crystal & space group & functional & unit-cell volume [Å³] & number of atoms in the cell \\
\hline
LaNiGa2 & I41/amd & r2SCAN meta-GGA & 632.0 & 32 \\